According to r2SCAN meta-GGA, the (10-10) surface of Zr10Ga6N (P-31m) (ending in 2 Ga over 2 Zr) has an outer atoms move out from slab middle (Ga) of -0.01 Å.